Computed values

| crystal | symmetry | functional | remark | result |
|---|---|---|---|---|
| Ni3Ga2Ge | No. 74 | r2SCAN | - | theoretical density 7.77 g/cm³; decomposition energy (negative if stable) -12 meV/atom; cohesive energy 4.29 eV atom⁻¹; electronic density of states at the Fermi level N(EF) 0.48 per eV per atom |
| IrGe | No. 62 | r2SCAN | - | theoretical density 14.05 g/cm³; decomposition energy (negative if stable) -16 meV/atom; cohesive energy 5.82 eV atom⁻¹; electronic density of states at the Fermi level N(EF) 0.52 per eV per atom |
| ZnSc8Hf4Zr2N15 | I4/m | r2SCAN | - | theoretical density 7.40 g/cm³; decomposition energy (negative if stable) 39 meV/atom; cohesive energy 6.73 eV atom⁻¹; electronic density of states at the Fermi level N(EF) 0.18 per eV per atom |
| PbSeS | No. 115 | rev-vdW-DF2 | - | theoretical density 6.263 g/cm³; avg. NN distance rNN 2.653 Å; unit-cell edge length a 4.191 Å; lattice constant c 9.606 Å; mean bond length between the Pb site and its 4 nearest neighbours 2.653 Å |
| In3GaTeSeS2 | Pm | r2SCAN | - | theoretical density 5.272 g/cm³; avg. NN distance rNN 2.554 Å; unit-cell edge length a 4.970 Å; cell parameter along the b axis 4.046 Å; lattice constant c 10.73 Å; β (conventional cell) 90.20 deg |
| ZrNbS3 | Cm | r2SCAN+rVV10 | - | theoretical density 4.92 g/cm³; cohesive energy 6.05 eV atom⁻¹; electronic density of states at the Fermi level N(EF) 0.012 per eV per atom |
| Rh2FeIn | No. 123 | r2SCAN | - | theoretical density 10.49 g/cm³; decomposition energy (negative if stable) 50 meV/atom; cohesive energy 4.81 eV atom⁻¹; electronic density of states at the Fermi level N(EF) 0.35 per eV per atom |
| amorphous Co50Fe26B24 alloy (at.%) | - | r2SCAN | a learned potential made the glass | density (d) 7.893 g/cm³; mean coordination 12.08; average bond length d_avg 2.405 Å; formation energy per atom -0.001 eV atom⁻¹ |
| amorphous Si58Mg42 oxide | - | a learned potential | - | mass per unit volume 2.528 g/cm³; number density 75.876 atoms/nm³; average cation coordination number 4.299 |
| LaAlF6 | No. 148 | PBEsol | doubtful | theoretical density 3.359 g/cm³; unit-cell edge length a 5.790 Å; lattice constant c 14.30 Å |
| Cd5MgS6 | No. 12 | r2SCAN | - | theoretical density 5.419 g/cm³; avg. NN distance rNN 2.673 Å; unit-cell edge length a 6.638 Å; cell parameter along the b axis 11.49 Å; lattice constant c 6.636 Å; β (conventional cell) 109.5 deg |
| Cu3Ga2P4 | Pm | r2SCAN+rVV10 | - | theoretical density 4.91 g/cm³; decomposition energy (negative if stable) 200 meV/atom; cohesive energy 3.73 eV atom⁻¹; electronic density of states at the Fermi level N(EF) 0.03 per eV per atom |
| Pt2PbSn | No. 43 | PBEsol | - | theoretical density 14.19 g/cm³; avg. NN distance rNN 2.734 Å; unit-cell edge length a 10.91 Å; cell parameter along the b axis 14.58 Å; lattice constant c 8.431 Å; mean bond length between the Pb site and its 6 nearest neighbours 2.841 Å |
| a-Ge25As27Te48 (at.%) | - | r2SCAN+rVV10 | a learned potential made the glass | density (d) 5.234 g/cm³; Young's modulus of elasticity 23.506 GPa; mean coordination 2.797; average bond length d_avg 2.609 Å; formation energy per atom 0.071 eV atom⁻¹ |
| Mn2ZnN | No. 63 | r2SCAN | - | theoretical density 6.65 g/cm³; decomposition energy (negative if stable) 19 meV/atom; electronic density of states at the Fermi level N(EF) 0.22 per eV per atom |
| a-Sb36Te38Se26 (at.%) | - | r2SCAN+rVV10 | a learned potential made the glass | density (d) 5.641 g/cm³; Young's modulus of elasticity 21.295 GPa; mean coordination 2.617; average bond length d_avg 2.797 Å; formation energy per atom -0.071 eV atom⁻¹ |